Computed values

| formula | symmetry | theory | bulk modulus B [GPa] |
|---|---|---|---|
| TiWAl<sub>6</sub> | #12 | PET-OMat-S (machine-learned potential) | 123 |
| Sc2AlSnC | P4/mmm | r2SCAN meta-GGA | 110 |